Computed values

formula	symmetry	theory	result
cubic ordered Mg₀.₁₂₅Zn₀.₈₇₅Se	F4̄3m	DFT-r2SCAN	cell volume (64 atoms) 1482 Å³
KLiTa2O6	R32	DFT-PBEsol	cell volume (hexagonal axes) 356.4 Å³; number of atoms in the cell 30
monoclinic LuTaO₄	P2₁	SevenNet-0+D3(BJ) (machine-learned potential)	cell volume (Z = 2) 138.4 Å³; volume per atom 11.54 Å³
tetragonal Hf₂FeCoAs₂	P4̄m2	DFT-PBE	cell volume 99.60 Å³; number of atoms in the cell 6; volume per atom 16.60 Å³
tetragonal Cu₂ZnCl₄	I4̄2m	r²SCAN+rVV10	cell volume (14 atoms) 292.0 Å³
monoclinic Ag₂ZnSiSTe₃	Cm	DFT-HSE06	cell volume (16 atoms) 442.5 Å³
tetragonal HfTiAg₂	P4mm	WC	cell volume 70.88 Å³; number of formula units Z 1
monoclinic Ti₂V₂C₃	C2/m	DFT-r2SCAN	cell volume 150.9 Å³; number of formula units Z 2
body-centered cubic Ta	-	DFT-PBE	cell volume 36.55 Å³; number of atoms in the cell 2
galena (PbS)	Fm3̄m	DFT-PBEsol	cell volume (Z = 4) 205.1 Å³; volume per atom 25.64 Å³
hexagonal Nb₄GeC₂Sb	P6̄m2	PET-OMAD-S (machine-learned potential)	cell volume 118.5 Å³; number of formula units Z 1; volume per atom 14.82 Å³
La3YO	Pm-3m	SCAN+rVV10	cell volume 137.6 Å³; number of formula units Z 1